Computed values

Formula	Symmetry	System	Method	Remark	Result
Ir2HfSc	Immm	-	HSE06	-	calculated band-gap energy 0.00 eV
SRO(100) on strontium cyanamide (01-12)	-	-	r²SCAN+rVV10	this method failed a lab check: work of separation	work of interfacial separation 1.48 J/m²
InCu4Dy	F-43m	electron transport	r²SCAN + spin-orbit coupling	The undoped crystal's own electrons and holes change the coefficient by 10 μV/K or more up to 10²⁰ per cm³ at 300 K, up to 10²⁰ at 600 K and up to 10²⁰ at 900 K, and the second set's often at heavier doping and lower temperature too. Those values, of which some even have their sign reversed, hang on the overlap, and on giving electrons and holes the same relaxation time. r2SCAN can close a real gap. In the DFT code and without spin-orbit coupling, HSE06 gives these bands no gap	Seebeck coefficient at 300 K and a carrier concentration of 1e+18 cm⁻³ 15 μV K⁻¹; Seebeck coefficient at 300 K and a carrier concentration of 1e+19 cm⁻³ 13 μV K⁻¹; Seebeck coefficient at 300 K and a carrier concentration of 1e+20 cm⁻³ -11 μV K⁻¹; Seebeck coefficient at 300 K and a carrier concentration of 1e+21 cm⁻³ -28 μV K⁻¹
ZnPd2Fe	I4/mmm	↑↓↑↓ spin order	rVV10	-	DOS near E_F (about ±0.4 eV) 1.012 states/eV per atom; maximum spin magnetic moment on a single atom 2.991 μB; energy difference E − E(ferromagnetic start) 148.3 meV per Fe atom
CH5B9Br5Cs (001)	P4/nmm	terminated by half a layer of Cs, with Br beneath, from the bulk band edges	r²SCAN+rVV10	-	VBM depth below vacuum 5.23 eV
CrAuSrTe3	P21/m	-	r²SCAN+rVV10	-	elastic stiffness constant C11 47.6 GPa; elastic stiffness constant C12 28.1 GPa; elastic stiffness constant C13 36.1 GPa; elastic stiffness constant C22 92.4 GPa; elastic stiffness constant C23 31.2 GPa; elastic stiffness constant C33 73.2 GPa
CrNbB3	Cmcm	-	r²SCAN	-	density of states at the Fermi energy 0.36 per eV per atom
Ba2CuUO6	I4/m	-	r²SCAN+U	-	total magnetic moment per atom 0.00 μ_B/atom